{"compound": "RbAu2PTe4", "space_group": "I222", "method": "r²SCAN", "conventional cell volume (16 atoms) [Å³]": 571.5}
{"compound": "rhombohedral Bi₃ScSe₆", "space_group": "R3̄, #148", "method": "r²SCAN+rVV10", "conventional cell volume (hexagonal axes) [Å³]": 1776, "number of formula units Z": 6}
{"compound": "hexagonal Zr₄InSnN₂", "space_group": "P6̄m2, #187", "method": "r²SCAN+D3(BJ)-ATM", "conventional cell volume [Å³]": 137.7, "number of formula units Z": 1, "volume per atom [Å³]": 17.22}
{"compound": "alpha-Ti", "space_group": "P6₃/mmc, #194", "method": "LDA", "conventional cell volume [Å³]": 32.38, "number of atoms in the cell": 2}
{"compound": "MoP", "space_group": "P-6m2", "method": "PBEsol", "conventional cell volume (Z = 1) [Å³]": 28.29}
{"compound": "tetragonal C₁₂H₈CdN₂O₄S", "space_group": "P4̄2₁m, #113", "method": "r²SCAN+rVV10", "conventional cell volume [Å³]": 673.1, "number of formula units Z": 2}
{"compound": "trigonal Cu₆S₅Se", "space_group": "P3m1, #156", "method": "MACE-MPA-0 (machine-learned potential)", "conventional cell volume [Å³]": 222.4, "number of formula units Z": 1}
{"compound": "trigonal PdPtSbSn", "space_group": "P3m1, #156", "method": "PET-OMAD-S (machine-learned potential)", "conventional cell volume [Å³]": 80.42, "number of atoms in the cell": 4}
{"compound": "Ti2Co2Al", "space_group": "Immm", "method": "r²SCAN", "conventional cell volume [Å³]": 136.0, "number of atoms in the cell": 10}
{"compound": "cubic AlAs", "method": "vdW-DF3-opt2", "conventional cell volume [Å³]": 184.8, "number of atoms in the cell": 8}
{"compound": "trigonal CdZnTe₂", "space_group": "P3̄m1, #164", "method": "r²SCAN+rVV10", "conventional cell volume [Å³]": 247.5, "number of formula units Z": 2}
{"compound": "YNb2N4", "space_group": "Cmcm", "method": "r²SCAN", "conventional cell volume [Å³]": 328.2, "number of atoms in the cell": 28}
{"compound": "orthorhombic LiF₂", "space_group": "Cmce, #64", "method": "r²SCAN+rVV10", "conventional cell volume [Å³]": 111.1, "number of atoms in the cell": 12}
{"compound": "GaB2As3", "space_group": "Imm2", "method": "PBE", "conventional cell volume (12 atoms) [Å³]": 201.1}
{"compound": "orthorhombic C₇H₇I₂N", "space_group": "Pbcn, #60", "method": "r²SCAN+rVV10", "conventional cell volume [Å³]": 880.6, "number of atoms in the cell": 68}
{"compound": "trigonal Cs₄BiTaF₁₂", "space_group": "P3̄m1, #164", "method": "PBEsol", "conventional cell volume (18 atoms) [Å³]": 389.2, "volume per atom [Å³]": 21.62}